First-principles data

| Formula | Symmetry | Theory | Volume of the conventional unit cell (Z = 4) [Å³] |
|---|---|---|---|
| monoclinic FeCoNi intermetallic | C2/m, No. 12 | MACE-MPA-0 (machine-learned potential) | 135.9 |